First-principles data

formula & space group & theory & vibrational entropy (50 K) [J/(mol K)] & vibrational entropy (100 K) [J/(mol K)] & vibrational entropy (200 K) [J/(mol K)] & vibrational entropy (298 K) [J/(mol K)] & vibrational entropy (600 K) [J/(mol K)] & vibrational entropy (1000 K) [J/(mol K)] \\
\hline
tetragonal Ca₂Mg₂As₂O & I4/mmm & r2SCAN meta-GGA & 10.5 & 50.4 & 130.2 & 189.7 & 305.2 & 392.7 \\
trigonal Cu₂Al₃ & P3̄m1 & r2SCAN meta-GGA & 8.0 & 35.5 & 92.5 & 135.0 & 217.5 & 280.0 \\
SrCaF4 & I41/amd & r2SCAN meta-GGA & 7.2 & 35.4 & 100.2 & 150.6 & 249.0 & 324.0 \\
Na3B3O5(OH)2 & Pnma & r2SCAN meta-GGA & 12 & 52 & 141 & 218 & 398 & 558 \\
tetragonal Ba₄In₂Se₂S₅ & P4/mbm & r2SCAN+rVV10 & 77 & 203 & 385 & 504 & 725 & 889 \\
tetragonal Rb₂SrV₄O₁₂ & P4/nbm & r2SCAN meta-GGA & 68 & 175 & 352 & 483 & 762 & 988 \\
perovskite LaRhO₃ & - & r2SCAN meta-GGA & 7.5 & 28.0 & 71.5 & 108.0 & 185.0 & 246.0 \\
Y3Pd & Pnma & r2SCAN meta-GGA & 26.8 & 72.8 & 134.4 & 172.8 & 241.6 & 292.4 \\
monoclinic Ba₅PN₅ & C2/m & r2SCAN meta-GGA & 45 & 120 & 238 & 322 & 494 & 629 \\
orthorhombic ZrCrSi & Pnma & r2SCAN meta-GGA & 3.6 & 18.9 & 51.9 & 77.1 & 126.3 & 163.8 \\
monoclinic AlWO₄ & C2/m & r2SCAN+U & 3.0 & 13.8 & 48.0 & 83.4 & 167.4 & 238.8 \\
orthorhombic SrLaCoO₄ & Cmcm & r2SCAN+U & 8.4 & 37.1 & 100.1 & 152.6 & 261.8 & 347.9 \\
orthorhombic La₂TiO₅ & - & r2SCAN meta-GGA & 13.6 & 47.2 & 118.4 & 176.8 & 300.0 & 397.6 \\
trigonal GaSiO₃ & P3̄1m & r2SCAN meta-GGA & 2.0 & 11.0 & 36.5 & 63.5 & 131.0 & 189.5 \\
monoclinic AgZrSi₂O₇ & C2 & r2SCAN meta-GGA & 19 & 56 & 135 & 202 & 355 & 485 \\
SrSnF6 & R-3 & r2SCAN meta-GGA & 38.4 & 92.0 & 179.2 & 243.2 & 370.4 & 469.6 \\